Simulation summary

Q: What does DFT (r2SCAN) give for B2 K1 Rh2 (No. 70)?
A: The unit cell volume is 600.8 Å³ and the number of formula units Z is 8.

Q: What does DFT-PBEsol give for Cl2 F2 K1 Mn1 (No. 123)?
A: The cell volume is 118.1 Å³ and the number of atoms in the cell is 6.